DFT results

Calculations on Sc2SeS (R3m, no. 160) with DFT (r2SCAN) yield a volume of the conventional unit cell (hexagonal axes) of 228.1 Å³ and a number of formula units Z of 3.

Calculations on ordered W0.375Mo0.625 (Imm2, no. 44) with hybrid DFT (HSE06) yield a unit cell volume (16 atoms) of 249.0 Å³.

With r2SCAN+rVV10, we obtain for Cs2SiCl6 (Fm-3m, no. 225) a unit cell volume (36 atoms) of 1026 Å³.

With DFT-PBEsol, we obtain for niobium vanadium carbide (NbVC) (Pnma, no. 62) a volume of the unit cell (12 atoms) of 147.2 Å³.

Calculations on the Ba-Y-Ag compound BaY2Ag3 (P4/mmm, no. 123) with DFT-PBEsol yield a unit cell volume of 153.2 Å³, a number of atoms in the cell of 6 and a volume per atom of 25.53 Å³.

With DFT (r2SCAN), we obtain for Zr2WN4 (P63/m) a unit cell volume (Z = 6) of 512.8 Å³.

With r2SCAN+rVV10, we obtain for C16H13ClO2 (P21, no. 4) a volume of the unit cell of 621.4 Å³ and a number of atoms in the cell of 64.

Calculations on titanium aluminum silicide (TiAl2Si2) (P-3m1, no. 164) with DFT (r2SCAN) yield a unit cell volume of 84.39 Å³, a number of atoms in the cell of 5 and a volume per atom of 16.88 Å³.

With mBEEF, we obtain for HfTiW2C3 (Cm) a cell volume of 164.5 Å³ and a number of atoms in the cell of 14.

Calculations on Y4O3S3 (P2/m, no. 10) with DFT (r2SCAN) yield a volume of the conventional unit cell (10 atoms) of 187.1 Å³.

With r2SCAN+rVV10, we obtain for indium selenide (In4Se5) (C2, no. 5) a cell volume (18 atoms) of 496.3 Å³.

With DFT-PBE, we obtain for ordered Cs0.5Rb0.5Br (P4/mmm, no. 123) a unit cell volume of 158.4 Å³ and a number of atoms in the cell of 4.

With optB88-vdW, we obtain for hexagonal lanthana (P-3m1, no. 164) a cell volume of 83.02 Å³ and a number of atoms in the cell of 5.

With DFT (r2SCAN), we obtain for the Pt-Co-Pd compound PtCo2Pd (P3m1, no. 156) a unit cell volume (4 atoms) of 53.11 Å³.

With DFT-PBEsol, we obtain for Ag3NO3S (R3c) a cell volume (hexagonal axes) of 675.4 Å³ and a number of atoms in the cell of 48.

With hybrid DFT (HSE06), we obtain for scandium cobalt iridium boride (ScCoIr2B2) (Cccm, no. 66) a volume of the conventional unit cell of 285.8 Å³ and a number of formula units Z of 4.

Calculations on beryllium zirconium nitride (BeZrN2) (Pnma, no. 62) with DFT (r2SCAN) yield a volume of the unit cell (Z = 4) of 167.7 Å³.

With r2SCAN+U, we obtain for SrFe2O7B2 (R32, no. 155) a cell volume (hexagonal axes, Z = 3) of 546.5 Å³ and a volume per atom of 15.18 Å³.

Calculations on Pd3Pt (I4/mmm) with PET-MAD-S 1.6 (machine-learned potential) yield a unit cell volume (Z = 2) of 119.9 Å³.

Calculations on the Zr-Ir-Co compound Zr2IrCo3 (R-3m, no. 166) with DFT (r2SCAN) yield a unit cell volume (hexagonal axes, 18 atoms) of 256.2 Å³.

With r2SCAN+D3, we obtain for PbVO2(SeO3)F (Pbca) a cell volume V of 1024 Å³ and a number of atoms in the cell of 72.

With vdW-DF2, we obtain for silver chloride (Ag3Cl5) (C2/m, no. 12) a unit cell volume (Z = 2) of 425.6 Å³.

Calculations on lanthanum yttrium gallium germanide (LaYGaGe) (C2, no. 5) with DFT (r2SCAN) yield a volume of the unit cell (Z = 2) of 203.7 Å³.

With DFT (r2SCAN), we obtain for Zr5NiPt2 (P-4m2) a volume of the unit cell (8 atoms) of 149.9 Å³.